Simulation summary

GaBP2 (space group P3m1) | DFT-LDA | volume of the unit cell 61.91 Å³ | number of formula units Z 1
BaBi2 (space group P21/m) | BEEF-vdW | conventional cell volume 236.8 Å³ | number of formula units Z 2 | volume per atom 39.47 Å³